formula & symmetry & functional & result \\
\hline
cubic perovskite lanthanum gallium oxide & - & r2SCAN & electron Frohlich coupling 2.45; electron polaron binding 148 meV; electron polaron mass 1.0 m_e; hole Frohlich coupling 4.49; hole polaron binding 280 meV \\
LiInMo$_{3}$O$_{8}$ & P3m1 & r2SCAN+U & electron Frohlich coupling 2.53; electron polaron binding 172 meV; hole Frohlich coupling 2.68; hole polaron binding 184 meV; mean longitudinal polar phonon 66 meV \\
C$_{12}$H$_{10}$Cl$_{2}$HgN$_{2}$O$_{4}$ & P$\bar{1}$ & r2SCAN+rVV10 and r2SCAN & electron Frohlich coupling 7.88; mean longitudinal polar phonon 30 meV \\
α-caesium chloride & Pm$\bar{3}$m & r2SCAN+rVV10 and r2SCAN & electron Frohlich coupling 4.23; electron polaron binding 92 meV; electron polaron mass 1.7 m_e; hole Frohlich coupling 8.06; mean longitudinal polar phonon 21 meV \\
KBO2 & R-3c & r2SCAN & electron Frohlich coupling 3.52; electron polaron binding 167 meV; electron polaron mass 1.3 m_e; hole Frohlich coupling 8.20; mean longitudinal polar phonon 45 meV \\
BaMg(CO$_{3}$)$_{2}$ (barium magnesium carbonate) & R$\bar{3}$c & r2SCAN & electron Frohlich coupling 5.50; electron polaron binding 248 meV; hole Frohlich coupling 9.49; mean longitudinal polar phonon 41 meV \\
Ba2Y(BO3)2Cl & P21/m & r2SCAN & electron Frohlich coupling 4.39; electron polaron binding 203 meV; electron polaron mass 3.2 m_e; hole Frohlich coupling 7.97; mean longitudinal polar phonon 43 meV \\
Ag3In2GaSe6 & C2 & r2SCAN+rVV10 and r2SCAN & electron Frohlich coupling 0.214; electron polaron binding 5.1 meV; electron polaron mass 0.077 m_e; hole Frohlich coupling 0.481; hole polaron binding 11 meV; mean longitudinal polar phonon 24 meV \\
LiYMo$_{2}$O$_{8}$ (lithium yttrium double molybdate) & P$\bar{1}$ & r2SCAN & electron Frohlich coupling 11.2; mean longitudinal polar phonon 59 meV \\
FeRuTe4 & P2/m & r2SCAN & electron Frohlich coupling 0.320; electron polaron binding 10 meV; electron polaron mass 1.3 m_e; hole Frohlich coupling 0.183; hole polaron binding 5.8 meV; hole polaron mass 0.43 m_e \\
Ba$_{2}$YO$_{3}$F & P4/nmm & r2SCAN & electron Frohlich coupling 5.56; mean longitudinal polar phonon 33 meV \\
Cd2TeSe & P-4m2 & r2SCAN+rVV10 and r2SCAN & electron Frohlich coupling 0.320; electron polaron binding 7.4 meV; electron polaron mass 0.094 m_e; hole Frohlich coupling 0.742; hole polaron binding 17 meV; mean longitudinal polar phonon 23 meV \\
Cu$_{2}$MgSiSe$_{2}$S$_{2}$ & Fmm2 & r2SCAN & electron Frohlich coupling 0.346; electron polaron binding 14 meV; electron polaron mass 0.25 m_e; hole Frohlich coupling 0.682; hole polaron binding 28 meV; hole polaron mass 0.99 m_e \\
Ag$_{3}$Mg$_{2}$SbO$_{6}$ & P3$_{1}$12 & r2SCAN & electron Frohlich coupling 0.868; electron polaron binding 55 meV; electron polaron mass 0.52 m_e; mean longitudinal polar phonon 64 meV \\
zinc-blende cadmium(II) selenide & F$\bar{4}$3m & r2SCAN+rVV10 and r2SCAN & electron Frohlich coupling 0.363; electron polaron binding 9.3 meV; electron polaron mass 0.098 m_e; hole Frohlich coupling 0.971; hole polaron binding 25 meV; hole polaron mass 0.94 m_e \\
MgP & P4$_{2}$/mnm & r2SCAN & electron Frohlich coupling 0.446; electron polaron binding 20 meV; electron polaron mass 0.34 m_e; hole Frohlich coupling 0.656; hole polaron binding 30 meV; hole polaron mass 0.61 m_e \\
Lu$_{2}$MoO$_{6}$ & I$\bar{4}$2m & r2SCAN & electron Frohlich coupling 5.45; electron polaron binding 337 meV; hole Frohlich coupling 4.85; hole polaron binding 296 meV; mean longitudinal polar phonon 56 meV \\
Sr$_{2}$Ge$_{3}$O$_{8}$ & C2/m & r2SCAN & electron Frohlich coupling 1.85; electron polaron binding 124 meV; electron polaron mass 0.54 m_e; mean longitudinal polar phonon 66 meV \\
Cu2O & I41/amd & r2SCAN & electron Frohlich coupling 0.439; electron polaron binding 14 meV; electron polaron mass 0.79 m_e; hole Frohlich coupling 0.702; hole polaron binding 22 meV; hole polaron mass 2.7 m_e \\
CaLa$_{2}$HfO$_{6}$ & R3 & r2SCAN & electron Frohlich coupling 3.33; electron polaron binding 230 meV; hole Frohlich coupling 5.14; hole polaron binding 359 meV; mean longitudinal polar phonon 65 meV \\
Zn$_{2}$SnGeAs$_{4}$ & I$\bar{4}$ & r2SCAN & electron Frohlich coupling 0.035; electron polaron binding 1.1 meV; electron polaron mass 0.034 m_e; hole Frohlich coupling 0.112; hole polaron binding 3.4 meV \\
Cu$_{3}$TeS$_{3}$F & R3m & r2SCAN & electron Frohlich coupling 0.725; electron polaron binding 15 meV; electron polaron mass 0.60 m_e; hole Frohlich coupling 0.775; hole polaron binding 16 meV; hole polaron mass 0.82 m_e \\
CdZnGe$_{2}$As$_{4}$ & I$\bar{4}$ & r2SCAN & electron Frohlich coupling 0.030; electron polaron binding 0.88 meV; electron polaron mass 0.029 m_e; hole Frohlich coupling 0.088; hole polaron binding 2.5 meV; mean longitudinal polar phonon 29 meV \\
ZnSc$_{2}$GeO$_{6}$ & R3 & r2SCAN & electron Frohlich coupling 1.76; electron polaron binding 137 meV; electron polaron mass 0.73 m_e; hole Frohlich coupling 3.35; hole polaron binding 267 meV; hole polaron mass 3.9 m_e \\
CuGaAl$_{4}$Se$_{8}$ & P$\bar{4}$2m & r2SCAN & electron Frohlich coupling 0.519; electron polaron binding 19 meV; electron polaron mass 0.32 m_e; hole Frohlich coupling 1.42; hole polaron binding 50 meV; hole polaron mass 2.4 m_e \\
Sr$_{2}$MgP$_{2}$ & Cmc2$_{1}$ & r2SCAN+rVV10 and r2SCAN & electron Frohlich coupling 0.955; electron polaron binding 34 meV; electron polaron mass 0.48 m_e; hole Frohlich coupling 1.31; hole polaron binding 48 meV; hole polaron mass 1.0 m_e \\
VO(PO$_{4}$) (vanadium oxyphosphate) & P4/n & r2SCAN+rVV10 and r2SCAN & electron Frohlich coupling 3.40; electron polaron binding 322 meV; electron polaron mass 6.8 m_e; hole Frohlich coupling 2.93; hole polaron binding 274 meV; hole polaron mass 4.3 m_e \\
Na2BeB2O5 & C2/c & r2SCAN & electron Frohlich coupling 2.58; electron polaron binding 193 meV; electron polaron mass 0.95 m_e; mean longitudinal polar phonon 71 meV \\
CuNiSbS$_{3}$ & P2$_{1}$2$_{1}$2$_{1}$ & r2SCAN & electron Frohlich coupling 0.371; electron polaron binding 6.2 meV; electron polaron mass 0.63 m_e; hole Frohlich coupling 0.499; hole polaron binding 8.2 meV; hole polaron mass 1.0 m_e \\
MgGa$_{2}$O$_{4}$ (magnesium gallium oxide) & R3m & r2SCAN & electron Frohlich coupling 1.27; electron polaron binding 103 meV; electron polaron mass 0.36 m_e; hole Frohlich coupling 3.95; hole polaron binding 335 meV \\
β-CsBiS$_{2}$ & - & r2SCAN+rVV10 and r2SCAN & electron Frohlich coupling 2.80; electron polaron binding 59 meV; hole Frohlich coupling 3.91; hole polaron binding 86 meV; hole polaron mass 3.6 m_e \\
Zr(C$_{2}$O$_{4}$)(OH)$_{2}$ & C2/c & r2SCAN & electron Frohlich coupling 4.62; electron polaron binding 324 meV; electron polaron mass 10 m_e; hole Frohlich coupling 4.87; hole polaron binding 339 meV; mean longitudinal polar phonon 65 meV \\